gallium nitride (000-1) with an antimony overlayer / r²SCAN with HSE06 band edges (remark: this method failed its lab check) / electron Schottky barrier 0.70 eV / hole Schottky barrier 2.46 eV
Zr3Ni2Cu4 (P-62m) / r²SCAN / real part of the relative permittivity at 633 nm 2.9 / dielectric loss factor ε″ at 633 nm wavelength 19
Na2PmPuTe4 (P2/m) / r²SCAN+rVV10 / electron density-of-states effective mass 10 m₀ / conduction-band effective DOS at 300 K 8.5e+20 per cm³ / energy distance to the next-lowest conduction band with the same spin orientation 0.02 eV / hole effective mass m_p* 0.59 m₀ / effective hole mass for density of states calculations 0.80 m₀ / 300 K effective density of valence-band states N_V 1.8e+19 per cm³
Cu3TaS3Te (R3m) / HSEsol / theoretical largest energy gap near the Fermi level 2.397 eV / theoretical energy separation between the highest filled and lowest empty states 2.397 eV
Y2RuO6 (P2_1/c) / r²SCAN / K_0 84 GPa
Ga2GeO5 (Pnnm) / r²SCAN / single-crystal elastic constant C44 56.8 GPa / single-crystal elastic constant C55 53.6 GPa / single-crystal elastic constant C66 81.3 GPa
MgPtZn (P-62m) / r²SCAN / Mg-site V_zz 0.83 ×10²¹ V/m² / asymmetry parameter η of the Mg EFG tensor 0.08 / magnitude of e²qQ/h at the Mg site 3.97 MHz / highest NQR transition frequency for Mg 1.19 MHz / Zn-site V_zz -2.83 ×10²¹ V/m² / asymmetry parameter η of the Zn EFG tensor 0.21
Sn (Cmcm), ε_biax = -3% in the (001) plane / HSE06 / total energy per atom referenced to zero strain 20.13 meV per atom / mean in-plane normal stress in the tension-positive convention -2.928 GPa
RbOH·H2O (Cmc2_1), Sr_Rb / r²SCAN with HSE06 band edges / charge-state transition level (0/1+) under the CBM 0.15 eV
Zn8AlSi7Sb16 (I-4) / HSEsol / theoretical energy gap 0.00 eV
orthorhombic nickel monosilicide (011)/orthorhombic molybdenum diphosphide (010) stack / r²SCAN+rVV10 / work of interfacial separation 2.85 J/m^2 / shortest interfacial contact distance 2.19 Å / Φ(NiSi) − Φ(MoP2) -0.0581 eV
In4BP3Sb2 (Cm) / HSE06 / directional harmonic mean hole mass ⟨1/m_h*⟩⁻¹ 0.136 m₀
Rb4CuSi2O7 (P-1), at 300 kelvin / r²SCAN / κ_L along b in a single 100 nm grain 0.76 W m⁻¹ K⁻¹
hexagonal LaPO4 (21-30), outermost layer O (out of LaPO6), subsurface O, LaP (out of La2P2O2), O, 3 O (out of LaPO6), O, O, La2P2O (out of La2P2O2) and O and, on the other side, outermost layer O (out of La2P2O2), subsurface LaPO3 (out of LaPO6), O, LaPO2 (out of La2P2O2), O, LaPO5 (out of LaPO6) and O / r²SCAN / mean surface energy γ 0.65 J/m^2 / position of filled surface states above the valence band edge 0.44 eV / onset of empty surface states below the bulk CB edge 0.34 eV / average tensile surface stress (τ_11 + τ_22)/2 1.2 N/m
Sr2GeO4 (Pna2_1), Vac_O^0, lattice site 4a (0.14 0.33 0.61), μ_O at the O-rich limit / r²SCAN / ΔE_f 3.92 eV
Au3ScO6 (P-1), Cr_Sc / r²SCAN with HSE06 band edges / 300 K emission peak width (FWHM) for capture of a CBM electron by the +1 charge state 0.35 eV
BaPt5Ga2 (Immm) / r²SCAN / magnitude of e²qQ/h at the Ga site 24.1 MHz / highest NQR transition frequency for Ga 13.9 MHz
NaIrS2 (11-20) (P-3m1), film thickness 7.3 Å / LDA / theoretical min. direct gap 0.318 eV
MgHg2Se2S (Cmc21) / r²SCAN+rVV10 and r²SCAN / Fröhlich polaron constant α of conduction electrons 0.573 / E_b (electron polaron) 12 meV / electron polaron effective mass 0.11 m₀ / Fröhlich polaron coupling constant for holes 1.36 / h⁺ polaron binding energy 28 meV / average ħω_LO 21 meV
CaB2S4 (Cccm), hole transport / r²SCAN+SOC / Seebeck coefficient at 600 K and a carrier concentration of 1e+18 cm⁻³ 659 μV K⁻¹ / Seebeck coefficient at 600 K and a carrier concentration of 1e+19 cm⁻³ 461 μV K⁻¹ / Seebeck coefficient at 600 K and a carrier concentration of 1e+20 cm⁻³ 267 μV K⁻¹ / Seebeck coefficient at 600 K and a carrier concentration of 1e+21 cm⁻³ 98 μV K⁻¹
WCo7 (P-6m2), iridium dissolved at low concentration / r²SCAN (remark: it replaces W; with a chemical potential of 0.0 eV for the replaced atom) / enthalpy of dissolution of the solute from its elemental form -1.05 eV
BaSe2 (C2/m) / r²SCAN+rVV10 shifted to the HSE06 gap / theoretical absorption threshold measured from the band-gap energy 0.00 eV / direct-transition absorption onset at α = 10 × 10⁴ cm⁻¹ 1.58 eV / limiting efficiency of a 0.5-micrometre-thick solar cell based on the direct absorption spectrum 32.4 %
SrCaSn6 (P-6m2) / r²SCAN / magnitude of e²qQ/h at the Ca site 0.822 MHz / highest NQR transition frequency for Ca 0.176 MHz
V4Rh4Ir5 (I4/m) / r²SCAN / vanadium 3d density of states at the Fermi energy per eV per vanadium atom 1.09 / rhodium 4d density of states at the Fermi energy per eV per rhodium atom 0.72 / iridium 5d density of states at the Fermi energy per eV per iridium atom 0.53